Calculated properties

r2SCAN run on W71Mg29 glass (remark: a learned potential made the glass; the alloy has partly unmixed; some cells are partly ordered; not converged) finished: thermoelectric power (TEP) at 300 K = 1.9 μV K⁻¹
r2SCAN run on amorphous W50Ta5Si8B37 (remark: a learned potential made the glass; not converged) finished: thermoelectric power (TEP) at 300 K = -3.3 μV K⁻¹